At the r²SCAN+rVV10 level, CaNH [I4mm] shows a magnetic moment of 0.00 μB/formula unit.
At the PBE+U level, trigonal MgMnSe$_{2}$ [#164] (remark: not the ground state) shows a net moment of 5.0 μB/formula unit.
At the HSE06+D3 level, Cd5(SH)S4Br [Pmn21] shows a total magnetic moment of 0.00 μB per formula unit.
According to r²SCAN+rVV10, tetragonal Ca$_{2}$AlSbN$_{4}$ [#82] has a net moment per formula unit of 0.00 μB.